Crystal & Symmetry & Case & Method & Mean isomer shift against CaSnO3 or SnO2 [mm/s] \\
\hline
InSn3 & Immm & 119Sn Mössbauer spectrum & DFT-r2SCAN & 2.53 \\
ordered SrZn$_2$Sn$_{1.5}$Ge$_{0.5}$ & P$\bar{4}$m2 & 119Sn Mössbauer resonance & DFT-r2SCAN & 1.90 \\
CaCu$_6$Sn$_6$ & Immm & 119Sn Mössbauer resonance & DFT-r2SCAN & 2.18 \\
Sr$_2$ScAg$_3$Sn$_4$ & P$\bar{4}$m2 & 119Sn Mössbauer resonance & DFT-r2SCAN & 2.01 \\
Sr$_2$CaPt$_4$Sn$_3$ & P$\bar{4}$m2 & 119Sn Mössbauer resonance & DFT-r2SCAN & 1.66 \\
Ca2CuAu3Sn4 & P-4m2 & 119Sn Mössbauer spectrum & DFT-r2SCAN & 1.95 \\